Simulation summary

| compound | symmetry | functional | result |
|---|---|---|---|
| manganous bromide | P-3m1 | MACE-MPA-0 (a learned potential that was trained on PBE), at its own relaxed structure and not DFT's | cell volume V 89.34 Å³; number of formula units Z 1; volume per atom 29.78 Å³ |
| InCsCl2 | C2/m | r2SCAN+rVV10 | cell volume V 566.2 Å³; number of formula units Z 4 |
| ReW12Sc7O48 | P1 | r2SCAN | conventional cell volume 1242 Å³; number of formula units Z 1 |
| Al5ScY2N8 | P1 | MACE-MPA-0 (machine-learned potential) | conventional cell volume (16 atoms) 185.5 Å³ |
| lanthanum titanium trioxide | P3m1 | SevenNet-0 (machine-learned potential) | cell volume V 66.36 Å³; number of formula units Z 1; volume per atom 13.27 Å³ |
| Ni2ZnLi3Na3O6 | P31m | PBEsol | unit cell volume (Z = 1) 158.3 Å³; volume per atom 10.56 Å³ |
| La2ScAlO6 | R-3 | PBE | unit-cell volume (hexagonal axes, Z = 3) 370.7 Å³ |
| RbF·2H2O | P4mm | r2SCAN+rVV10 | unit cell volume 86.40 Å³; number of formula units Z 1; volume per atom 10.80 Å³ |
| Co2YP2 | P4/nmm | PBEsol | volume of the unit cell 133.9 Å³; number of formula units Z 2; volume per atom 13.39 Å³ |
| Pd7Fe | Fm-3m | MACE-MPA-0 (machine-learned potential) | unit cell volume 485.5 Å³; number of formula units Z 4 |
| PbRe2 | I4/mmm | PET-OMAD-S (machine-learned potential) | cell volume V 108.1 Å³; number of atoms in the cell 6 |
| GaTi2 | P6_3/mmc | PBEsol | unit cell volume (Z = 2) 93.35 Å³; volume per atom 15.56 Å³ |
| trisilver arsenate | P-43n | LDA | volume of the conventional unit cell (Z = 2) 217.9 Å³ |
| IrCoTlCl6 | C2 | r2SCAN+U+rVV10 | unit cell volume (Z = 2) 471.1 Å³; volume per atom 26.17 Å³ |
| ZnCo2TiGe2 | P-3m1 | vdW-DF2 | cell volume V 88.54 Å³; number of formula units Z 1 |
| Zr4TiHf3N2 | Fmmm | PBEsol | unit cell volume 699.4 Å³; number of atoms in the cell 40 |
| AlCu3 | Pmmn | PBE | unit cell volume 99.80 Å³; number of formula units Z 2 |
| Pb2Sc2Ca2O | I4/mmm | r2SCAN | conventional cell volume (14 atoms) 328.6 Å³ |
| Pb2RuTaO6 | P4/mmm | TPSS | volume of the unit cell (Z = 1) 129.7 Å³ |
| MoHfN2 | P-3m1 | PET-MAD-S 1.6 (machine-learned potential) | unit cell volume 44.31 Å³; number of atoms in the cell 4 |
| chromium heminitride | P2/c | r2SCAN | cell volume V 64.26 Å³; number of atoms in the cell 6; volume per atom 10.71 Å³ |
| CoNi2Cu | P4/mmm | PET-OMat-S (machine-learned potential) | unit cell volume 44.05 Å³; number of atoms in the cell 4 |
| Ra2HgSn | Pmma | r2SCAN | unit-cell volume 342.2 Å³; number of atoms in the cell 8; volume per atom 42.78 Å³ |
| SnGa4Sb2Te | Fmm2 | MACE-MPA-0 (machine-learned potential) | unit cell volume 2898 Å³; number of atoms in the cell 96 |